Computed values

[r²SCAN+rVV10] glassy As13S11Sb20Se56 (remark: a learned potential made the glass; this method failed its lab check; its conductivities tend to be low): Allen-Feldman thermal conductivity at 600 K = 0.145 W/m·K
[r²SCAN+rVV10] amorphous Hf56Zr44 oxide (remark: a learned potential made the glass; this method failed its lab check; its conductivities tend to be low): Allen-Feldman thermal conductivity at 100 K = 0.427 W/m·K, Allen-Feldman thermal conductivity at 150 K = 0.604 W/m·K, Allen-Feldman thermal conductivity at 200 K = 0.737 W/m·K, Allen-Feldman thermal conductivity at 250 K = 0.832 W/m·K, Allen-Feldman thermal conductivity at 400 K = 0.983 W/m·K, Allen-Feldman thermal conductivity at 500 K = 1.03 W/m·K
[r²SCAN+rVV10] glassy Si0.55B0.36Zr0.09O1.82 (remark: a learned potential made the glass; this method failed its lab check; its conductivities tend to be low): Allen-Feldman thermal conductivity at 100 K = 0.354 W/m·K, Allen-Feldman thermal conductivity at 150 K = 0.472 W/m·K, Allen-Feldman thermal conductivity at 200 K = 0.557 W/m·K, Allen-Feldman thermal conductivity at 250 K = 0.620 W/m·K, Allen-Feldman thermal conductivity at 400 K = 0.739 W/m·K, Allen-Feldman thermal conductivity at 500 K = 0.786 W/m·K
[r²SCAN+rVV10] glassy Zr0.36Hf0.26La0.26Mg0.12O1.75 (remark: a learned potential made the glass; this method failed its lab check; its conductivities tend to be low): Allen-Feldman thermal conductivity at 100 K = 0.415 W/m·K, Allen-Feldman thermal conductivity at 150 K = 0.578 W/m·K, Allen-Feldman thermal conductivity at 200 K = 0.696 W/m·K, Allen-Feldman thermal conductivity at 250 K = 0.778 W/m·K, Allen-Feldman thermal conductivity at 400 K = 0.904 W/m·K, Allen-Feldman thermal conductivity at 500 K = 0.942 W/m·K
[r²SCAN+rVV10] amorphous Hf60Al25Sc15 oxynitride with 50% N (remark: a learned potential made the glass; this method failed its lab check; its conductivities tend to be low): Allen-Feldman thermal conductivity at 600 K = 0.958 W/m·K
[r²SCAN+rVV10] amorphous C61Si25H14 at 2.290 g/cm³ (remark: a learned potential made the glass; this method failed its lab check; its conductivities tend to be low): Allen-Feldman thermal conductivity at 100 K = 0.407 W/m·K, Allen-Feldman thermal conductivity at 150 K = 0.625 W/m·K, Allen-Feldman thermal conductivity at 200 K = 0.787 W/m·K, Allen-Feldman thermal conductivity at 250 K = 0.907 W/m·K, Allen-Feldman thermal conductivity at 400 K = 1.11 W/m·K, Allen-Feldman thermal conductivity at 500 K = 1.19 W/m·K
[r²SCAN+rVV10] amorphous Si51B31Al18 oxide (remark: a learned potential made the glass; this method failed its lab check; its conductivities tend to be low): Allen-Feldman thermal conductivity at 600 K = 0.933 W/m·K
[r²SCAN+rVV10] glassy HfSrAlOxNy (Hf:Sr:Al = 75:19:6, O:N = 72:28) (remark: a learned potential made the glass; this method failed its lab check; its conductivities tend to be low): Allen-Feldman thermal conductivity at 600 K = 0.818 W/m·K
[r²SCAN+rVV10] glassy Zr0.5La0.38Si0.12O1.81 (remark: a learned potential made the glass; this method failed its lab check; its conductivities tend to be low): Allen-Feldman thermal conductivity at 100 K = 0.412 W/m·K, Allen-Feldman thermal conductivity at 150 K = 0.565 W/m·K, Allen-Feldman thermal conductivity at 200 K = 0.673 W/m·K, Allen-Feldman thermal conductivity at 250 K = 0.746 W/m·K, Allen-Feldman thermal conductivity at 400 K = 0.858 W/m·K, Allen-Feldman thermal conductivity at 500 K = 0.891 W/m·K
[r²SCAN+rVV10] glassy Si–C–N–H (24 at.% Si, 48 at.% C, 11 at.% N and 17 at.% H, 2.018 g/cm3) (remark: a learned potential made the glass; this method failed its lab check; its conductivities tend to be low): Allen-Feldman thermal conductivity at 600 K = 1.00 W/m·K
[r²SCAN+rVV10] glassy AlLaOxNy (Al:La = 77:23, O:N = 76:24) (remark: a learned potential made the glass; this method failed its lab check; its conductivities tend to be low): Allen-Feldman thermal conductivity at 600 K = 1.20 W/m·K
[r²SCAN+rVV10] glassy O0.6Al0.4 (remark: a learned potential made the glass; this method failed its lab check; its conductivities tend to be low): Allen-Feldman thermal conductivity at 100 K = 0.572 W/m·K, Allen-Feldman thermal conductivity at 150 K = 0.924 W/m·K, Allen-Feldman thermal conductivity at 200 K = 1.20 W/m·K, Allen-Feldman thermal conductivity at 250 K = 1.40 W/m·K, Allen-Feldman thermal conductivity at 400 K = 1.75 W/m·K, Allen-Feldman thermal conductivity at 500 K = 1.86 W/m·K
[r²SCAN+rVV10] a-SiO2-Al2O3 (molar ratio 69.3:30.7) (remark: a learned potential made the glass; this method failed its lab check; its conductivities tend to be low): Allen-Feldman thermal conductivity at 600 K = 1.18 W/m·K
[r²SCAN+rVV10] glassy Ge11Se16Si5Te68 (remark: a learned potential made the glass; this method failed its lab check; its conductivities tend to be low): Allen-Feldman thermal conductivity at 100 K = 0.116 W/m·K, Allen-Feldman thermal conductivity at 150 K = 0.120 W/m·K, Allen-Feldman thermal conductivity at 200 K = 0.121 W/m·K, Allen-Feldman thermal conductivity at 250 K = 0.122 W/m·K, Allen-Feldman thermal conductivity at 400 K = 0.123 W/m·K, Allen-Feldman thermal conductivity at 500 K = 0.123 W/m·K
[r²SCAN+rVV10] glassy As49Ge19S32 (remark: a learned potential made the glass; this method failed its lab check; its conductivities tend to be low): Allen-Feldman thermal conductivity at 600 K = 0.181 W/m·K
[r²SCAN+rVV10] glassy In0.47Zn0.27W0.16Ga0.1O1.605 (remark: a learned potential made the glass; this method failed its lab check; its conductivities tend to be low): Allen-Feldman thermal conductivity at 600 K = 0.793 W/m·K
[r²SCAN+rVV10] glassy Ge32S38Se12Te18 (remark: a learned potential made the glass; this method failed its lab check; its conductivities tend to be low): Allen-Feldman thermal conductivity at 600 K = 0.154 W/m·K
[r²SCAN+rVV10] glassy SiZrOxNy (Si:Zr = 84:16, O:N = 43:57) (remark: a learned potential made the glass; this method failed its lab check; its conductivities tend to be low): Allen-Feldman thermal conductivity at 600 K = 1.25 W/m·K
[r²SCAN+rVV10] glassy Al0.71Na0.29O1.21 (remark: a learned potential made the glass; this method failed its lab check; its conductivities tend to be low): Allen-Feldman thermal conductivity at 600 K = 1.35 W/m·K
[r²SCAN+rVV10] glassy Zr0.52Y0.48O1.76 (remark: a learned potential made the glass; this method failed its lab check; its conductivities tend to be low): Allen-Feldman thermal conductivity at 100 K = 0.495 W/m·K, Allen-Feldman thermal conductivity at 150 K = 0.693 W/m·K, Allen-Feldman thermal conductivity at 200 K = 0.826 W/m·K, Allen-Feldman thermal conductivity at 250 K = 0.916 W/m·K, Allen-Feldman thermal conductivity at 400 K = 1.05 W/m·K, Allen-Feldman thermal conductivity at 500 K = 1.09 W/m·K
[r²SCAN+rVV10] glassy B–C–N–H (37 at.% B, 8 at.% C, 25 at.% N and 30 at.% H, 2.038 g/cm3) (remark: a learned potential made the glass; this method failed its lab check; its conductivities tend to be low): Allen-Feldman thermal conductivity at 600 K = 1.68 W/m·K
[r²SCAN+rVV10] glassy Hf0.59Nb0.29Y0.12O2.085 (remark: a learned potential made the glass; this method failed its lab check; its conductivities tend to be low): Allen-Feldman thermal conductivity at 100 K = 0.404 W/m·K, Allen-Feldman thermal conductivity at 150 K = 0.559 W/m·K, Allen-Feldman thermal conductivity at 200 K = 0.676 W/m·K, Allen-Feldman thermal conductivity at 250 K = 0.762 W/m·K, Allen-Feldman thermal conductivity at 400 K = 0.902 W/m·K, Allen-Feldman thermal conductivity at 500 K = 0.946 W/m·K
[r²SCAN+rVV10] glassy Si0.36Ca0.35Al0.29O1.505 (remark: a learned potential made the glass; this method failed its lab check; its conductivities tend to be low): Allen-Feldman thermal conductivity at 600 K = 1.08 W/m·K
[r²SCAN+rVV10] a-Al2O3-HfO2-SiO2-La2O3 (molar ratio 39.1:37.7:17.4:5.8) (remark: a learned potential made the glass; this method failed its lab check; its conductivities tend to be low): Allen-Feldman thermal conductivity at 100 K = 0.383 W/m·K, Allen-Feldman thermal conductivity at 150 K = 0.565 W/m·K, Allen-Feldman thermal conductivity at 200 K = 0.705 W/m·K, Allen-Feldman thermal conductivity at 250 K = 0.809 W/m·K, Allen-Feldman thermal conductivity at 400 K = 0.986 W/m·K, Allen-Feldman thermal conductivity at 500 K = 1.04 W/m·K
[r²SCAN+rVV10] glassy Si0.59C0.41 (2.500 g/cm3) (remark: a learned potential made the glass; this method failed its lab check; its conductivities tend to be low): Allen-Feldman thermal conductivity at 100 K = 0.447 W/m·K, Allen-Feldman thermal conductivity at 150 K = 0.679 W/m·K, Allen-Feldman thermal conductivity at 200 K = 0.832 W/m·K, Allen-Feldman thermal conductivity at 250 K = 0.933 W/m·K, Allen-Feldman thermal conductivity at 400 K = 1.08 W/m·K, Allen-Feldman thermal conductivity at 500 K = 1.12 W/m·K
[r²SCAN+rVV10] glassy Zn0.55Sn0.45O1.45 (remark: a learned potential made the glass; this method failed its lab check; its conductivities tend to be low): Allen-Feldman thermal conductivity at 100 K = 0.463 W/m·K, Allen-Feldman thermal conductivity at 150 K = 0.607 W/m·K, Allen-Feldman thermal conductivity at 200 K = 0.704 W/m·K, Allen-Feldman thermal conductivity at 250 K = 0.771 W/m·K, Allen-Feldman thermal conductivity at 400 K = 0.873 W/m·K, Allen-Feldman thermal conductivity at 500 K = 0.903 W/m·K
[r²SCAN+rVV10] glassy Zr0.87Hf0.13O2 (remark: a learned potential made the glass; this method failed its lab check; its conductivities tend to be low): Allen-Feldman thermal conductivity at 600 K = 1.22 W/m·K